Simulation summary

Sr3Al2Sn2 (space group Immm); r²SCAN; interband ε2 (0.5 eV) 3.4; interband ε2 (0.75 eV) 4.6; interband ε2 (1 eV) 9.2; interband ε2 (1.25 eV) 9.4; interband ε2 (1.5 eV) 9.9; interband ε2 (2 eV) 16
LaAlGe (space group P6_3/mmc), strontium substitutional on lanthanum (Sr_{La}) (site 1 of 2), 1 in 12; HSE; density of states within about 0.4 eV of the Fermi level 0.246 states/eV per atom
bixbyite In2O3 (space group Ia-3), Sn on In's site next to interstitial H; r²SCAN; binding energy (positive if they attract) (Sn_In(+1) + H_i(+1) → Sn_In–H_i(+2)) -0.32 eV
BiOSe (space group I4/mmm), hole-type charge carriers; r²SCAN with spin–orbit coupling (remark: The undoped crystal's own electrons and holes change the coefficient by 10 μV/K or more up to 10¹⁹ per cm³ at 600 K and up to 10²⁰ at 900 K, and the second set's often at heavier doping and lower temperature too. Those values, of which some even have their sign reversed, hang on the gap, and on giving electrons and holes the same relaxation time. r2SCAN usually makes a gap too narrow. HSE06 gives these bands a gap of 0.86 eV); Seebeck coefficient at 900 K (doping 1e+18 per cm³) -142 μV/K; Seebeck coefficient at 900 K (doping 1e+19 per cm³) -8 μV/K; Seebeck coefficient at 900 K (doping 1e+20 per cm³) 346 μV/K; Seebeck coefficient at 900 K (doping 1e+21 per cm³) 184 μV/K
PtTiF6 (space group C2/m); r²SCAN+rVV10; shear modulus 15.7 GPa; Young's modulus 41.3 GPa; Poisson ratio 0.32; density 5.55 g/cm³; hydrostatic bulk modulus 31.4 GPa; universal anisotropy index 5.2
LaBr2Cl (space group P2_1/m); HSE; calculated least direct gap 4.82 eV; calculated band gap with spin-orbit coupling 4.69 eV; calculated least direct gap with spin-orbit coupling 4.69 eV
glassy 56SiO2·35MgO·9TiO2; a learned potential; density 2.569 g/cm³; number density 74.626 atoms/nm³; mean coordination of the cations 4.341
V2MoB4 (space group Immm); r²SCAN; states at the Fermi level per eV per atom of its element (V 3d) 0.83; states at the Fermi level per eV per atom of its element (Mo 4d) 0.59; states at the Fermi level per eV per atom of its element (B 2p) 0.071
Ag2RhF8 (space group C2/m); r²SCAN; elastic constant (C46) -1.5 GPa
1T-VSe2 (space group P-3m1); r²SCAN; magnetisation μ0M in r2SCAN 0.20 T; self-consistent anisotropy field in r2SCAN -11.2 T; self-consistent bound on the energy product in r2SCAN 0 kJ/m³; self-consistent magnetic hardness κ in r2SCAN 0.00
CsMn4As3 (space group P4/mmm); r²SCAN shifted to the HSE06 gap; calculated onset above band gap 0.01 eV; onset of direct absorption at 10 per μm 2.00 eV; direct absorption at 589 nm 15 per μm; efficiency of an ideal solar cell 0.5 μm thick by direct absorption 32.3 %
NaTl2InF6 (space group Fm-3m); r²SCAN; distance to the next valence band 0.00 eV
VRu2Rh5 (space group Fmm2); r²SCAN; states at the Fermi level per eV per atom of its element (V 3d) 1.14; states at the Fermi level per eV per atom of its element (Ru 4d) 1.18; states at the Fermi level per eV per atom of its element (Rh 4d) 0.90
NbV2Ru3 (space group P4/mmm); r²SCAN; nearest neighbours (V–Ru) 2.49 Å; nearest neighbours (Nb–Ru) 2.89 Å
BaSrCa2Sb2O (space group I4mm), at 300 K; r²SCAN+rVV10; lattice thermal conductivity (a) 5.0 W/(m K); lattice thermal conductivity (b) 5.0 W/(m K); lattice thermal conductivity (c) 1.8 W/(m K)
InGaAlP3 (space group Pm), germanium substitutional on gallium (Ge_{Ga}) (site 1 of 2), 1 in 4; r²SCAN (remark: doubtful); net spin moment of the cell 0.333 μB; largest spin moment on one atom 0.057 μB